Simulation summary

| Formula | Symmetry | Functional | Average QTAIM charge of K [e] | Average QTAIM charge of H [e] | Average QTAIM charge of Cl [e] | Average QTAIM charge of F [e] |
|---|---|---|---|---|---|---|
| K6H2ClF3 | C2/m | DFT (r2SCAN) | 0.84 | -0.78 | -0.83 | -0.88 |